r2SCAN+rVV10 gives Ac2Ga2S (actinium gallium sulfide) in #166 a cell volume (hexagonal axes, Z = 3) of 404.1 Å³ and a volume per atom of 26.94 Å³.